Task: estimate the MACE-MPA-0 (machine-learned potential) result for D022 VPt3.
Answer: volume of the unit cell (Z = 2) 119.7 Å³

Q: What does RPBE give for GaAlP2 [No. 115]?
A: The cell volume V (4 atoms) is 86.31 Å³.

Q: What does HSE06 give for Zn2STe [No. 122]?
A: The cell volume V (16 atoms) is 385.7 Å³.

Q: What does LDA give for HfSSe [P3m1]?
A: The volume of the conventional unit cell is 65.07 Å³, the number of formula units Z is 1 and the volume per atom is 21.69 Å³.

Q: What does r2SCAN give for La4Cu4As3P [Imm2]?
A: The unit cell volume (24 atoms) is 506.2 Å³ and the volume per atom is 21.09 Å³.

Task: estimate the r2SCAN result for Li2CaC4 [No. 62].
Answer: unit cell volume 365.4 Å³, number of atoms in the cell 28 and volume per atom 13.05 Å³

Q: What does r2SCAN give for CaPb2SnTe4 [No. 10]?
A: The conventional cell volume is 270.5 Å³, the number of atoms in the cell is 8 and the volume per atom is 33.82 Å³.

Q: What does r2SCAN give for rutile NbO2 [P42/mnm]?
A: The unit-cell volume (Z = 2) is 70.62 Å³.